Computed values

Crystal; Space group; Case; expt.; Theory; Remark; Result
K2NiF4-type potassium tetrafluorozincate; -; -; -; DFT (r2SCAN); -; "electron–LO-phonon coupling constant αe 4.51; electron polaron binding energy 198 meV; effective mass of the electron polaron 1.6 m₀; Fröhlich coupling constant α for holes 7.78; average LO phonon energy 41 meV"
BaGe4O9; P321; holes; -; r²SCAN+SOC; -; "(PF/τ)_max (300 K) 18 ×10¹⁰ W/(m K² s); (PF/τ)_max (600 K) 17 ×10¹⁰ W/(m K² s)"
C22H16F6N4O8S2U; P-1; -; -; r²SCAN+rVV10; -; "E_above_hull 299 meV per atom; atomisation energy per atom 5.13 eV per atom; mass per unit volume 2.34 g/cc; ΔHf (incl. SOC) -0.615 eV per atom"
InKBr3; P-3, #147; substitutional Te impurity at the Br site, 6g (0.09, 0.39, 0.12); -; r²SCAN+rVV10 with HSE06 band edges; -; "zero-phonon transition energy for electron capture by the q = 0 defect 1.32 eV; reorganization energy for electron capture by the q = 0 defect 0.65 eV; ⟨ħω⟩ (e⁻ capture, initial q = 0) 15 meV; HR factor S, lower limit (e⁻ capture, charge state 0) 43.5; classical barrier height Eb for radiationless electron capture at defect charge 0 0.17 eV; vertical emission energy for radiative electron capture by the 0 state 0.67 eV"
C5H4NI; Fdd2; -; -; r²SCAN+rVV10; -; "E_above_hull 351 meV per atom; atomisation energy per atom 4.84 eV per atom; mass per unit volume 2.43 g/cc; ΔHf (incl. SOC) 0.080 eV per atom"
ZnPo; F-43m; -; -; r²SCAN+rVV10; -; magnetic moment per atom 0.00 μB per atom
KHgS3C3N3; P2_1/m, #11; -; -; r²SCAN shifted to the HSE06 gap; -; "photon energy at which the direct absorption coefficient reaches 1 μm⁻¹ 3.23 eV; computed absorption threshold measured from the band-gap energy 0.14 eV; photon energy at which the direct absorption coefficient reaches 10 μm⁻¹ 4.07 eV; α_direct at λ = 589 nm 0.00 per μm; ideal solar conversion efficiency of a 0.5 micron thick PV cell without phonon-assisted absorption 2.6 %"
Mn3Ni34O40; I4/mmm, #139; -; -; r²SCAN+U; -; compression modulus 195 GPa
AlTa; P2_13, #198; in the unit cell of TaSi; -; DFT (r2SCAN); -; "mean nearest-neighbour distance 2.628 Å; mean bond length between the Al site and its 13 nearest neighbours 2.879 Å"
cubic Ir(111) on top of orthorhombic TiSi(001); -; -; -; r²SCAN+rVV10; -; "separation work 4.66 J/m^2; minimum interfacial distance 2.29 Å; Φ(Ir) − Φ(TiSi) 1.58 eV"
Mo2WSe6; P3m1, #156; -; -; r²SCAN shifted to the HSE06 gap+SOC; -; "ordinary index no at 589 nm (E ⊥ c) 4.65; index of refraction along c at a wavelength of 589 nm 3.25"
Cr4ZnCuSe8; F-43m, #216; -; -; DFT (r2SCAN); -; compression modulus 79 GPa
Ga2InN2As; P3m1, #156; under biaxial strain of +3.6% in the (10-10) plane; -; hybrid DFT (HSE06); -; "DOS near EF (about ±0.2 eV) 0.067 states/eV per atom; ΔE vs. the undeformed cell 26.04 meV per atom; direction-averaged in-plane stress σip (positive for tension) 7.149 GPa"
amorphous Co41Fe34B25 alloy (at.%); -; -; -; DFT (r2SCAN); a learned potential made the glass; "mass density ρm 7.777 g/cc; average coordination number Z 12.15; mean bond length 2.408 Å; formation energy -0.020 eV per atom"
CdHgS2; Pmn2_1, #31; -; -; r²SCAN+rVV10 and r²SCAN; -; "electron–LO-phonon coupling constant αe 0.440; electron polaron binding energy 12 meV; effective mass of the electron polaron 0.089 m₀; Fröhlich coupling constant α for holes 1.15; binding energy E_pol of a hole polaron 32 meV; average LO phonon energy 27 meV"
GaSb3As4; P-3m1, #164; -; -; hybrid DFT (HSE06); -; min. optical phonon freq. at Γ (imag. as negative) -125.0 cm-1
a-O66.67Zr33.33; -; substitutional I impurity at the O site, avg. over sites; -; hybrid DFT (HSE06); "this method failed its lab check; a learned potential made the glass; only 2 of 6 sites gave a value"; defect U_eff, charge state 0 0.31 eV
InCoTiHf; P4mm, #99; uniaxial strain ε = +1% along [110]; -; SOGGA; -; "DOS near EF (about ±0.2 eV) 1.229 states/eV per atom; average electron speed at the Fermi level 2.022 10⁵ m/s; spin polarization around the Fermi energy -6.82 %; largest atomic spin magnetic moment 0.185 μ_B"
Hf5Te4; I4/m, #87; (101) surface, 10.5 Å thick film; -; r²SCAN+D3(BJ); -; work function Φ 3.65 eV
MnBaF5; C2/c, #15; -; -; r²SCAN+U; -; "barium 5p occupation number per atom 6.0; barycentre of the filled part of the Ba 5p band referenced to the valence band edge Ev -10.19 eV; manganese 3d occupation number per atom 4.8; barycentre of the filled part of the Mn 3d band referenced to the valence band edge Ev -3.21 eV; fluorine 2p occupation number per atom 5.7; barycentre of the filled part of the F 2p band referenced to the valence band edge Ev -3.16 eV"
IrRbCs2O6; Fm-3m, #225; -; -; DFT (r2SCAN); -; "E_above_hull 66 meV per atom; atomisation energy per atom 3.75 eV per atom; mass per unit volume 5.50 g/cc; ΔHf (incl. SOC) -1.125 eV per atom"
C10H20CaN2O8S2; P-1, #2; (100) surface, terminated by O over H (out of OH), half a plane of H, S, C, H, O (out of OH), 2 H, O, C and H; -; r²SCAN+rVV10; -; outward relaxation of surface O atoms relative to the slab center -0.09 Å
MgY4Se7; Cm, #8; holes; -; r²SCAN+SOC; The undoped crystal's own electrons and holes change the coefficient by 10 μV/K or more up to 10¹⁸ per cm³ at 900 K, and the second set's often at heavier doping and lower temperature too. Those values hang on the gap, and on giving electrons and holes the same relaxation time. r2SCAN usually makes a gap too narrow. HSE06 gives these bands a gap of 1.31 eV; "thermoelectric power at 600 K and a carrier density of 1e+18 cm⁻³ 547 μV K⁻¹; thermoelectric power at 600 K and a carrier density of 1e+19 cm⁻³ 351 μV K⁻¹; thermoelectric power at 600 K and a carrier density of 1e+20 cm⁻³ 169 μV K⁻¹; thermoelectric power at 600 K and a carrier density of 1e+21 cm⁻³ 53 μV K⁻¹"
MgS; F-43m; -; MgS (Fm-3m): bulk modulus 78.9 GPa; AFQMC; -; compression modulus 62 GPa